First-principles data

At the r2SCAN+rVV10 level, non-crystalline Zr–Ti–Ta–O (21.2 at.% Zr, 7.2 at.% Ti, 4.2 at.% Ta and 67.4 at.% O) (remark: a learned potential made the glass) shows a harmonic c_V at 100 K of 0.172 kJ/(kg K), a harmonic c_V at 150 K of 0.273 kJ/(kg K), a harmonic c_V at 200 K of 0.353 kJ/(kg K), a harmonic c_V at 250 K of 0.411 kJ/(kg K), a harmonic c_V at room temperature of 0.454 kJ/(kg K) and a harmonic c_V at 400 K of 0.509 kJ/(kg K). At the r2SCAN+rVV10 level, non-crystalline Zn–Sn–Ga–In–O (17.2 at.% Zn, 12.7 at.% Sn, 9 at.% Ga, 2 at.% In and 59.1 at.% O) (remark: a learned potential made the glass) shows a harmonic c_V at 100 K of 0.193 kJ/(kg K), a harmonic c_V at 150 K of 0.281 kJ/(kg K), a harmonic c_V at 200 K of 0.348 kJ/(kg K), a harmonic c_V at 250 K of 0.398 kJ/(kg K), a harmonic c_V at room temperature of 0.435 kJ/(kg K) and a harmonic c_V at 400 K of 0.481 kJ/(kg K). According to r2SCAN+rVV10, non-crystalline In–Al–Si–O (34.8 at.% In, 2.4 at.% Al, 2.4 at.% Si and 60.5 at.% O) (remark: a learned potential made the glass) has a harmonic c_V at 500 K of 0.440 kJ/(kg K) and a harmonic c_V at 600 K of 0.454 kJ/(kg K). At the r2SCAN+rVV10 level, amorphous Ge33Te47Se20 (remark: a learned potential made the glass) shows a harmonic c_V at 100 K of 0.188 kJ/(kg K), a harmonic c_V at 150 K of 0.217 kJ/(kg K), a harmonic c_V at 200 K of 0.230 kJ/(kg K), a harmonic c_V at 250 K of 0.237 kJ/(kg K), a harmonic c_V at room temperature of 0.240 kJ/(kg K) and a harmonic c_V at 400 K of 0.245 kJ/(kg K).